Simulation summary

Cs2TaI6 in Fm-3m by DFT (LDA) → cell volume V (Z = 4) 1357 Å³
HfCu6Ga in P4/mmm by DFT-PBEsol → cell volume (Z = 1) 104.7 Å³, volume per atom 13.08 Å³